Simulation summary

According to r2SCAN with spin–orbit coupling, Ni5 Pt1 in No. 65 has a spin magnetisation of 0.74 T.

At the r2SCAN with spin–orbit coupling level, Cr1 Ge2 Ni9 in No. 123 shows a spin magnetisation of 0.17 T.

At the r2SCAN with spin–orbit coupling level, Co2 Cu1 Zr1 in No. 123 shows a spin magnetisation of 0.19 T.

According to r2SCAN with spin–orbit coupling, Fe4 Pt1 W1 in No. 216 has a spin magnetisation of 1.33 T.

According to r2SCAN with spin–orbit coupling, Cu1 Ni1 Rh1 in No. 11 has a spin magnetisation of 0.43 T.

At the r2SCAN with spin–orbit coupling level, Al1 Mn3 Ni4 in No. 139 shows a spin magnetisation of 1.69 T.

According to r2SCAN with spin–orbit coupling, Co8Pd in I4/mmm has a spin magnetisation of 1.75 T.

According to r2SCAN with spin–orbit coupling, Co24 Ni5 in No. 217 has a spin magnetisation of 1.75 T.